- cubic HfC (100)/hexagonal Zr (101̄0) stack, coincidence cell 2: r2SCAN+rVV10 work of separation 3.35 J m⁻², shortest interatomic distance across the interface 2.23 Å, work function difference (HfC minus Zr) 0.404 eV
- Ga3PAs2 (P3m1), +1% uniaxial strain along [0001]: RS-DDH theoretical direct gap Eg,dir 1.286 eV
- tetragonal ScTaP₂ (#123): HSE06 lowest optical-branch frequency at the BZ center (negative for an imaginary mode) 104.4 cm^-1
- tetragonal Ba₂CrVSO₅ (#107): OFR2 (remark: not the ground state) largest local magnetic moment (spin contribution) 2.656 μB
- Rh4AuZnGa2 (P4/mmm): r2SCAN ωp 4.74 eV, Fermi-surface rms average of vF 3.91 ×10⁵ m/s, ρλ 10.3 ×10⁻¹⁶ Ω m², smallest intraband plasma frequency 4.63 eV, largest principal value of ωp 4.80 eV, ρλ along the most favorable axis 9.86 ×10⁻¹⁶ Ω m²
- rhombohedral Bi₂GeSe₄ (#160), conduction electrons: r2SCAN+SOC (remark: The undoped crystal's own electrons and holes change the coefficient by 10 μV/K or more up to 10¹⁹ per cm³ at 300 K, up to 10²⁰ at 600 K and up to 10²⁰ at 900 K, and the second set's often at heavier doping and lower temperature too. Those values, of which some even have their sign reversed, hang on the overlap, and on giving electrons and holes the same relaxation time. r2SCAN can close a real gap. HSE06 gives these bands a gap of 0.03 eV) peak τ-scaled power factor σS²/τ at 900 K under the constraint abs(S) ≥ 100 μV K⁻¹ 36 ×10¹⁰ W/(m K² s)
- trigonal NaZnRhF₆ (#163): r2SCAN minimum Rh–F interatomic distance 1.99 Å, minimum Zn–F interatomic distance 2.04 Å, minimum Na–F interatomic distance 2.30 Å
- In5GaF8 (I-4), holes: HSE06+SOC peak τ-scaled power factor σS²/τ at 300 K 16 ×10¹⁰ W/(m K² s), peak τ-scaled power factor σS²/τ at 600 K 18 ×10¹⁰ W/(m K² s), peak τ-scaled power factor σS²/τ at 900 K 18 ×10¹⁰ W/(m K² s)
- monoclinic CsFeInCl₆ (#5): r2SCAN+U+rVV10 magnetic moment 0.44 μB/atom
- VGe₂/Ge (111) interface: r2SCAN interface energy E_int 1.34 J m⁻²
- cubic Ba₂AlBiO₆ (#225): LDA formation enthalpy -2.66 eV per atom
- monoclinic Tl₃WF₆ (#12): r2SCAN+U ΔE_hull 26 meV per atom, density 7.86 g cm⁻³
- monoclinic HgIn₂SnBr₄ (#12): r2SCAN+rVV10 shifted to the HSE06 gap theoretical energy difference ΔE (absorption onset minus band gap) 0.56 eV, direct absorption edge (α = 10 μm⁻¹) 2.42 eV, direct absorption coefficient at 589 nm 4.7 per μm, limiting efficiency of a 0.5-micrometre-thick solar cell based on the direct absorption spectrum 17.3 %
- Y2Re2CSi2 (C2/m), at 12 GPa: vdW-DF3-opt2 theoretical bandgap 0.00 eV
- orthorhombic OsP₂ (101)/cubic InP (100) stack: r2SCAN+rVV10 shortest interatomic distance across the interface 2.12 Å, interface dipole -0.678 eV
- tetragonal YFeAl₅ (#123): r2SCAN average spin moment per Fe atom including induced moments 1.28 μB
- rhombohedral BiMg₂InO₆ (#146), for T = 600 K: r2SCAN lattice thermal conductivity 4.8 W/m·K, monoisotopic lattice thermal conductivity 4.8 W/m·K, phonon thermal conductivity for a grain size of 100 nm 3.3 W/m·K, thermal diffusivity due to phonons 1.5 mm²/s, isochoric heat capacity Cv 3.28 MJ/(m³ K), heat-capacity-weighted relative anharmonic linewidth (% of phonon frequency) 3.0
- NiAgZn2 (P4/mmm): r2SCAN hydrostatic bulk modulus 126 GPa
- TaV2SiC4 (P3m1): r2SCAN electronic density of states near the Fermi level (within about 0.2 eV) 0.582 states/eV per atom
- trigonal RbK₃Ru₂O₈ (#164): HSE06 theoretical direct band gap 2.63 eV
- monoclinic In₆S₇(101) slab (#11), terminated by a half layer of In over S, from the bulk band edges: HSE06 surface EA 4.40 eV
- monoclinic ZnHgAs₂P₂ (#5), ordered, space group C2, 83% unlike pairs: r2SCAN (remark: doubtful: it includes the strain energy of another functional's geometry) formation enthalpy -0.03 eV per atom
- orthorhombic Ti₂PdCu₂ (#71), non-spin-polarized: r2SCAN formation enthalpy -0.25 eV per atom
- tetragonal Cs₂HgCl₂F₂ (#139): r2SCAN+rVV10 Cl quadrupolar coupling constant CQ (absolute value) 28.2 MHz, highest Cl NQR frequency 14.1 MHz, Vzz at the F nucleus 8.25 ×10²¹ V/m², asymmetry parameter of the electric field gradient at F 0.14